Calculated properties

HoAgPb (space group P63mc) was studied in r²SCAN, where its imaginary part of the interband dielectric function at 0.5 eV equals 4.7, its imaginary part of the interband dielectric function at 0.75 eV equals 12, its imaginary part of the interband dielectric function at 1 eV equals 25, its imaginary part of the interband dielectric function at 1.25 eV equals 17, its imaginary part of the interband dielectric function at 1.5 eV equals 16 and its imaginary part of the interband dielectric function at 2 eV equals 30.
Within r²SCAN, Hf2ZrAs (space group Cmcm) is found to have an imaginary part of the interband dielectric function at 0.5 eV of 23, an imaginary part of the interband dielectric function at 0.75 eV of 24, an imaginary part of the interband dielectric function at 1 eV of 27, an imaginary part of the interband dielectric function at 1.25 eV of 25, an imaginary part of the interband dielectric function at 1.5 eV of 26 and an imaginary part of the interband dielectric function at 2 eV of 24.
Within r²SCAN, Hf2AgN (space group Cmcm) is found to have an imaginary part of the interband dielectric function at 3 eV of 9.8 and an imaginary part of the interband dielectric function at 5 eV of 5.9.
Sr2Pd3ZnAs4 (space group P-4m2) was studied in r²SCAN, where its imaginary part of the interband dielectric function at 3 eV equals 9.1 and its imaginary part of the interband dielectric function at 5 eV equals 8.5.